First-principles data

1. Y3Au2Zn (P4/mmm): r2SCAN interband ε_2 at 3 eV 7.8, interband ε_2 at 5 eV 6.2
2. orthorhombic Ti-Ta-W compound TiTa₆W₅ (Immm, No. 71): r2SCAN interband ε_2 at 0.5 eV 108, interband ε_2 at 0.75 eV 62, interband ε_2 at 1 eV 25, interband ε_2 at 1.25 eV 18, interband ε_2 at 1.5 eV 16, interband ε_2 at 2 eV 15
3. orthorhombic Hf-Rh-Au compound Hf₅Rh₆Au (Immm, No. 71): r2SCAN interband ε_2 at 3 eV 14, interband ε_2 at 5 eV 14
4. SrMgPdZn (R3m): r2SCAN interband ε_2 at 3 eV 4.3, interband ε_2 at 5 eV 3.1